DFT results

r2SCAN with HSE06 band edges gives a magnesium substitutional on sodium (MgNa) in Na8Ga2O7 (P2_1/c) (Wyckoff 4e, fractional coordinates (-0.0, 0.23, 0.13), defect formation energy minimized over allowed chemical potentials) (remark: further charges may be stable) a formation energy with Fermi level at valence band top (charge +1) of -2.53 eV and a formation energy with Fermi level at valence band top (charge 0) of 1.37 eV.
r2SCAN+rVV10 with HSE06 band edges predicts that interstitial Sr in Sr3Te2S (I4/mmm) (in the growth that favours it most) (remark: further charges may be stable) has a formation energy with Fermi level at valence band top (charge +2) of -2.10 eV.
DFT-HSE06 gives Mg on Hf's site next to Si on Hf's site in monoclinic HfO2 (P21/c) (remark: some electrons of Mg_Hf–Si_Hf(-3) may be the host's own) a transition level above valence band (-2/-3) of 5.02 eV and a transition level below conduction band (-2/-3) of 0.66 eV.
DFT-r2SCAN predicts that InAl2As2Sb (Cm) has a hole mass (harmonic mean over directions) of 0.188 m_e, a shear modulus (Hill average) of 35.05 GPa, a Young's modulus (Hill average) of 88.59 GPa, a Poisson's ratio (Hill average) of 0.264 and a Vickers hardness (empirical estimate) of 5.293 GPa.